Simulation summary

Sc2SbO2 (space group I4/mmm); r2SCAN; magnetization M 0.00 μB/atom
ScSn (space group Cmcm); r2SCAN; magnetization M 0.00 μB/atom